Calculated properties

Crystal & Functional & Remark & Result \\
\hline
Si24.5Al15.7O34.7N25.1 glass & r2SCAN+rVV10 & a learned potential made the glass & phonon heat capacity Cv(100 K) in the harmonic approximation 0.209 kJ/(kg K); phonon heat capacity Cv(150 K) in the harmonic approximation 0.369 kJ/(kg K); phonon heat capacity Cv(200 K) in the harmonic approximation 0.511 kJ/(kg K); phonon heat capacity Cv(250 K) in the harmonic approximation 0.633 kJ/(kg K); phonon heat capacity Cv(300 K) in the harmonic approximation 0.734 kJ/(kg K); phonon heat capacity Cv(400 K) in the harmonic approximation 0.883 kJ/(kg K) \\
a-(Al2O3)0.5(Bi2O3)0.5 & r2SCAN+rVV10 & a learned potential made the glass & phonon heat capacity Cv(100 K) in the harmonic approximation 0.148 kJ/(kg K); phonon heat capacity Cv(150 K) in the harmonic approximation 0.210 kJ/(kg K); phonon heat capacity Cv(200 K) in the harmonic approximation 0.259 kJ/(kg K); phonon heat capacity Cv(250 K) in the harmonic approximation 0.298 kJ/(kg K); phonon heat capacity Cv(300 K) in the harmonic approximation 0.327 kJ/(kg K); phonon heat capacity Cv(400 K) in the harmonic approximation 0.365 kJ/(kg K) \\
amorphous Si29Te39S32 & r2SCAN+rVV10 & a learned potential made the glass & phonon heat capacity Cv(500 K) in the harmonic approximation 0.348 kJ/(kg K); phonon heat capacity Cv(600 K) in the harmonic approximation 0.353 kJ/(kg K) \\
amorphous Sn63Ga27Zn10 oxide & r2SCAN+rVV10 & a learned potential made the glass & phonon heat capacity Cv(500 K) in the harmonic approximation 0.478 kJ/(kg K); phonon heat capacity Cv(600 K) in the harmonic approximation 0.495 kJ/(kg K) \\
amorphous Al56Hf34Ti10 oxide & r2SCAN+rVV10 & a learned potential made the glass & phonon heat capacity Cv(100 K) in the harmonic approximation 0.147 kJ/(kg K); phonon heat capacity Cv(150 K) in the harmonic approximation 0.241 kJ/(kg K); phonon heat capacity Cv(200 K) in the harmonic approximation 0.322 kJ/(kg K); phonon heat capacity Cv(250 K) in the harmonic approximation 0.386 kJ/(kg K); phonon heat capacity Cv(300 K) in the harmonic approximation 0.435 kJ/(kg K); phonon heat capacity Cv(400 K) in the harmonic approximation 0.501 kJ/(kg K) \\
amorphous Si73Al22Ca5 oxide & r2SCAN+rVV10 & a learned potential made the glass & phonon heat capacity Cv(500 K) in the harmonic approximation 0.971 kJ/(kg K); phonon heat capacity Cv(600 K) in the harmonic approximation 1.03 kJ/(kg K) \\